{"formula": "Ba6Ru2ON6", "sg": "R-3", "xc": "r2SCAN", "electrons outside the atoms per formula unit": 0.13}
{"formula": "K4PuO4", "sg": "P-1", "xc": "r2SCAN+rVV10", "electrons outside the atoms per formula unit": 0.41}
{"formula": "Ba5Si2As", "sg": "I4/mcm", "xc": "r2SCAN", "electrons outside the atoms per formula unit": 0.17}
{"formula": "Sr3IrN3", "sg": "P63/m", "xc": "r2SCAN", "electrons outside the atoms per formula unit": 0.05}
{"formula": "Sc12FeAl3", "sg": "Cmmm", "xc": "r2SCAN", "electrons outside the atoms per formula unit": 1.58}
{"formula": "Sc4MgRh", "sg": "F-43m", "xc": "r2SCAN", "electrons outside the atoms per formula unit": 0.48}
{"formula": "anti-CdCl2-type Y2C", "xc": "r2SCAN+rVV10", "electrons outside the atoms per formula unit": 0.27}
{"formula": "FeBe4Al", "sg": "F-43m", "xc": "r2SCAN", "electrons outside the atoms per formula unit": 4.57}
{"formula": "SrCaBi", "sg": "P4/nmm", "xc": "r2SCAN+rVV10", "electrons outside the atoms per formula unit": 0.26}
{"formula": "Y8CP3S3", "sg": "R-3m", "xc": "r2SCAN", "electrons outside the atoms per formula unit": 0.03}
{"formula": "Mg14SnSi", "sg": "P-6m2", "xc": "r2SCAN", "electrons outside the atoms per formula unit": 8.10}
{"formula": "Ba6GaSi2", "sg": "Immm", "xc": "r2SCAN", "electrons outside the atoms per formula unit": 0.22}
{"formula": "Ca6Mg2Ir", "sg": "Fm-3m", "xc": "r2SCAN", "electrons outside the atoms per formula unit": 0.74}
{"formula": "La3Ni6Ga2", "sg": "Im-3m", "xc": "r2SCAN", "electrons outside the atoms per formula unit": 0.06}
{"formula": "La6In2O", "sg": "Fm-3m", "xc": "r2SCAN", "electrons outside the atoms per formula unit": 0.27}
{"formula": "Pr6Fe13Hg", "sg": "I4/mcm", "xc": "r2SCAN", "electrons outside the atoms per formula unit": 0.02}